Computed values

We ran r²SCAN, harmonic, at constant volume on RaHfO3 (Pm-3m) and found that its harmonic phonon specific heat C_ph at 298 K using the r2SCAN functional is 104.5 J/(mol K).
We ran r²SCAN+rVV10 on amorphous Ge33Sb20Se47 (remark: a learned potential made the glass) and found that its vibrational entropy at room temperature is 5.05 k_B per atom and its zero-point energy is 24.5 meV per atom.
We ran r2SCAN meta-GGA on SrCu5Ga7 (Imm2) and found that its energy above hull (E_hull) is 60 meV per atom, its cohesion energy is 3.36 eV atom⁻¹, its Fermi-level density of states is 0.27 per eV per atom, its unrenormalised electronic heat capacity coefficient is 8.2 mJ/(mol K²) and its crystal density is 7.47 g cm⁻³.
We ran r2SCAN meta-GGA on ScPd2 (C2/m) and found that its energy above hull (E_hull) is 9 meV per atom, its cohesion energy is 4.98 eV atom⁻¹, its Fermi-level density of states is 0.42 per eV per atom, its unrenormalised electronic heat capacity coefficient is 2.94 mJ/(mol K²) and its crystal density is 8.70 g cm⁻³.
When YSc4 (I4/mmm) is calculated with r2SCAN meta-GGA, the energy above hull (E_hull) is 79 meV per atom, the cohesion energy is 3.97 eV atom⁻¹, the Fermi-level density of states is 1.11 per eV per atom, the unrenormalised electronic heat capacity coefficient is 13.05 mJ/(mol K²) and the crystal density is 3.31 g cm⁻³.
When HfMnB4 (P6/mmm) is calculated with r2SCAN meta-GGA, the energy above hull (E_hull) is 30 meV per atom, the cohesion energy is 6.40 eV atom⁻¹, the Fermi-level density of states is 0.12 per eV per atom, the unrenormalised electronic heat capacity coefficient is 1.74 mJ/(mol K²), the crystal density is 8.64 g cm⁻³ and the DFT+SOC formation energy is -0.674 eV atom⁻¹.
We ran r2SCAN meta-GGA on EuBi2O4Cl (P4/mmm) and found that its constant-volume heat capacity at 50 K is 47.2 J/(mol K), its constant-volume heat capacity at 100 K is 94.4 J/(mol K), its constant-volume heat capacity at 200 K is 148.0 J/(mol K), its constant-volume heat capacity at 298 K is 171.2 J/(mol K), its constant-volume heat capacity at 600 K is 191.2 J/(mol K) and its constant-volume heat capacity at 1000 K is 196.8 J/(mol K).
We ran r²SCAN+rVV10 on Au2(SeO3)2(SeO4) (Cmc2_1) and found that its constant-volume heat capacity at 50 K is 68 J/(mol K), its constant-volume heat capacity at 100 K is 135 J/(mol K), its constant-volume heat capacity at 200 K is 222 J/(mol K), its constant-volume heat capacity at 298 K is 276 J/(mol K), its constant-volume heat capacity at 600 K is 340 J/(mol K) and its constant-volume heat capacity at 1000 K is 362 J/(mol K).
We ran r2SCAN meta-GGA on cubic spinel zinc germanate (Zn2GeO4) (Fd-3m) and found that its constant-volume heat capacity at 50 K is 17.5 J/(mol K), its constant-volume heat capacity at 100 K is 54.6 J/(mol K), its constant-volume heat capacity at 200 K is 107.1 J/(mol K), its constant-volume heat capacity at 298 K is 134.4 J/(mol K), its constant-volume heat capacity at 600 K is 162.4 J/(mol K) and its constant-volume heat capacity at 1000 K is 170.1 J/(mol K). Experimentally, Zn2GeO4 (R-3) has a heat capacity of 131.86 J/(mol K) (298.15 K).
We ran r2SCAN meta-GGA on Y3Au7Al4 (C2/m) and found that its energy above hull (E_hull) is 48 meV per atom, its cohesion energy is 4.36 eV atom⁻¹, its Fermi-level density of states is 0.43 per eV per atom, its unrenormalised electronic heat capacity coefficient is 14.3 mJ/(mol K²), its crystal density is 10.72 g cm⁻³ and its DFT+SOC formation energy is -0.770 eV atom⁻¹.
We ran PBEsol+DMFT on LaFeCuAl5 (C2) and found that its electronic specific heat coefficient is 12.352 mJ/(mol K²).
We ran r2SCAN meta-GGA on V4Cr5 (I4/mmm) and found that its energy above hull (E_hull) is 55 meV per atom, its cohesion energy is 3.96 eV atom⁻¹, its Fermi-level density of states is 0.94 per eV per atom, its unrenormalised electronic heat capacity coefficient is 19.89 mJ/(mol K²) and its crystal density is 6.73 g cm⁻³.
When C6H12MnN8O2 (C2/c) is calculated with r²SCAN+rVV10, the phonon entropy at 50 K is 46 J/(mol K), the phonon entropy at 100 K is 128 J/(mol K), the phonon entropy at 200 K is 264 J/(mol K), the phonon entropy at 298 K is 377 J/(mol K), the phonon entropy at 600 K is 650 J/(mol K) and the phonon entropy at 1000 K is 916 J/(mol K).
When orthorhombic lead dibromide (PbBr2) (under 2 GPa pressure) is calculated with DFT (PBEsol), the lowest ω_opt(Γ) (< 0 if imaginary) is 21.57 cm^-1, the linear CTE α_avg (300 K) is 19.70 ×10⁻⁶ K⁻¹, the Gruneisen gamma at room temperature is 1.520, the C_P(T = 300 K) is 75.54 J/(mol K) and the entropy at 298.15 K is 149.49 J/(mol K). In experiments on PbBr2 (Pnma) at ambient pressure, the heat capacity is 80.12 J/(mol K) (298 K). In experiments on PbBr2 (orthorhombic, Pnma) at ambient pressure, the standard entropy is 161.5 J/(mol K) (298 K).
We ran r²SCAN+rVV10 on MgZn3Te4 (I-42m) and found that its phonon entropy at 50 K is 53.6 J/(mol K), its phonon entropy at 100 K is 132.0 J/(mol K), its phonon entropy at 200 K is 246.4 J/(mol K), its phonon entropy at 298 K is 320.8 J/(mol K), its phonon entropy at 600 K is 456.8 J/(mol K) and its phonon entropy at 1000 K is 557.6 J/(mol K).
We ran a learned potential, harmonic, on a structure that the potential relaxed and DFT didn't on strontium peroxide (SrO2) (I4/mmm) and found that its first phononic band gap edge ratio from a machine-learned interatomic potential (upper/lower, 1 when there is no gap) is 2.26, its zero-point energy from a machine-learned potential is 50.3 meV per atom and its MLIP vibrational entropy S_vib at 298 K is 80.7 J/(mol K). As measured, it has a standard entropy of 54 J/(mol K).
When Sc5Co2Pd (I4/mcm) is calculated with r2SCAN meta-GGA, the energy above hull (E_hull) is 55 meV per atom, the cohesion energy is 4.55 eV atom⁻¹, the Fermi-level density of states is 0.73 per eV per atom, the unrenormalised electronic heat capacity coefficient is 13.76 mJ/(mol K²) and the crystal density is 4.97 g cm⁻³.
When the (110) surface of NbRuCu (I4mm) (11.4 Å film) is calculated with PBEsol+DMFT, the electronic specific heat coefficient is 5.457 mJ/(mol K²).
We ran r²SCAN+rVV10 on SrCaN (C2/m) and found that its energy above hull (E_hull) is 5 meV per atom, its cohesion energy is 3.81 eV atom⁻¹, its Fermi-level density of states is 0.28 per eV per atom, its unrenormalised electronic heat capacity coefficient is 1.98 mJ/(mol K²) and its crystal density is 2.96 g cm⁻³.
We ran r2SCAN meta-GGA on V2WMo (P4/mmm) and found that its energy above hull (E_hull) is 8 meV per atom, its cohesion energy is 5.84 eV atom⁻¹, its Fermi-level density of states is 0.71 per eV per atom, its unrenormalised electronic heat capacity coefficient is 6.72 mJ/(mol K²), its crystal density is 11.05 g cm⁻³ and its DFT+SOC formation energy is -0.098 eV atom⁻¹.
We ran r2SCAN meta-GGA on La4Al13 (C2/m) and found that its energy above hull (E_hull) is 90 meV per atom, its cohesion energy is 4.04 eV atom⁻¹, its Fermi-level density of states is 0.30 per eV per atom, its unrenormalised electronic heat capacity coefficient is 11.9 mJ/(mol K²) and its crystal density is 3.98 g cm⁻³.
When Y8Co3CuS4 (Cm) is calculated with PBEsol+DMFT, the electronic specific heat coefficient is 26.42 mJ/(mol K²).
We ran r²SCAN+rVV10 on a-HfO2–Nb2O5–Ta2O5 (66.7 mol% HfO2, 24.7 mol% Nb2O5, 8.7 mol% Ta2O5) (remark: a learned potential made the glass) and found that its vibrational entropy at room temperature is 2.41 k_B per atom and its zero-point energy is 70.3 meV per atom.
When MoFe3B4 (Cc) is calculated with PBEsol+DMFT, the electronic specific heat coefficient is 56.008 mJ/(mol K²).